Simulation summary

Q: What does r2SCAN, harmonic give for Sc₂GaAl₅ (space group P4/mmm) (element: Ga)?
A: The lowest optical phonon at Γ (negative if imaginary) by r2SCAN is 136 cm⁻¹, the highest phonon at Γ without the LO shift by r2SCAN is 346 cm⁻¹, the lowest phonon among the waves that double the cell (negative if imaginary) by r2SCAN is 82 cm⁻¹, the most imaginary phonon (negative, or 0 if there is none) by r2SCAN is 0 cm⁻¹, the top of the phonon spectrum by r2SCAN is 355 cm⁻¹ and the mean phonon frequency by r2SCAN is 234 cm⁻¹.